Computed values

formula & symmetry & method & remark & result \\
\hline
CaC$_2$ & I4/mmm, tetragonal & B3LYP & - & cell volume 99.00 Å³; number of formula units Z 2 \\
In$_2$Zr$_6$C$_3$S$_6$ & R$\bar{3}$, rhombohedral & DFT (r2SCAN) & - & cell volume (hexagonal axes) 1028 Å³; number of formula units Z 3; volume per atom 20.16 Å³ \\
Sc$_2$TiO$_5$ & Cmc2$_1$, orthorhombic & r2SCAN+U & - & cell volume (Z = 4) 400.0 Å³; volume per atom 12.50 Å³ \\
K$_3$TaTe$_4$ & I$\bar{4}$3m, cubic & DFT (r2SCAN) & - & cell volume (Z = 2) 631.2 Å³ \\
CeTi$_2$N$_4$ & Cmcm, orthorhombic & DFT (PBE) & - & cell volume (28 atoms) 317.0 Å³ \\
MgZn$_7$Te$_8$ & I$\bar{4}$2m, tetragonal & DFT (r2SCAN) & - & cell volume 933.6 Å³; number of formula units Z 2; volume per atom 29.17 Å³ \\
Zn$_3$PCl$_2$I & Pm, monoclinic & DFT (r2SCAN) & - & cell volume (Z = 1) 182.3 Å³ \\
KMgAlF$_6$ & Imma, orthorhombic & DFT (r2SCAN) & - & cell volume (Z = 4) 488.2 Å³ \\
Pt & Fm$\bar{3}$m, cubic & DFT (LDA) & - & cell volume 58.93 Å³; number of atoms in the cell 4 \\
Pd$_7$Au & Fm$\bar{3}$m, cubic & hybrid DFT (HSE06) & - & cell volume 488.5 Å³; number of atoms in the cell 32 \\
AcPd$_2$Tl & Pmma, orthorhombic & DFT (r2SCAN) & - & cell volume (8 atoms) 191.0 Å³; volume per atom 23.87 Å³ \\
beta-TeO$_3$ & - & DFT (PBE) & doubtful & cell volume (hexagonal axes) 292.2 Å³; number of atoms in the cell 24 \\
SrAu2InSn & Imm2 & OFR2 & - & cell volume (Z = 2) 243.5 Å³ \\
ScMg2Ag & Cmcm & DFT (r2SCAN) & - & cell volume (Z = 4) 339.5 Å³ \\
ScInO3 & P63/mmc & DFT (LDA) & - & cell volume (10 atoms) 123.0 Å³ \\
Ta$_4$MnCo & I422, tetragonal & PET-OMat-S (machine-learned potential) & - & cell volume (Z = 2) 189.8 Å³; volume per atom 15.81 Å³ \\
LaSc(BO$_3$)$_2$ & R$\bar{3}$c, rhombohedral & DFT (r2SCAN) & - & cell volume (hexagonal axes) 709.2 Å³; number of formula units Z 6; volume per atom 11.82 Å³ \\
GeW$_2$O$_7$ & P2$_1$, monoclinic & r2SCAN+U+rVV10 & - & cell volume (20 atoms) 220.0 Å³ \\
TaCo2 & Cmmm & DFT (PBEsol) & - & cell volume 147.3 Å³; number of formula units Z 4 \\
AlRhSe$_3$ & Pnma, orthorhombic & DFT (r2SCAN) & - & cell volume 472.2 Å³; number of formula units Z 4; volume per atom 23.61 Å³ \\
AuCrO$_2$ & R$\bar{3}$m, rhombohedral & PET-OMat-S (machine-learned potential) & - & cell volume (hexagonal axes, 12 atoms) 151.3 Å³ \\
ScZrTi$_2$P$_2$ & I4mm, tetragonal & hybrid DFT (HSE06) & - & cell volume (12 atoms) 196.2 Å³ \\
LuSmIn$_2$ & Fm$\bar{3}$m, cubic & DFT (r2SCAN) & not the ground state & cell volume (Z = 4) 433.2 Å³ \\
Ge$_2$Sb$_2$Se$_5$ & Cm, monoclinic & PET-MAD-S 1.6 (machine-learned potential) & - & cell volume 485.5 Å³; number of atoms in the cell 18 \\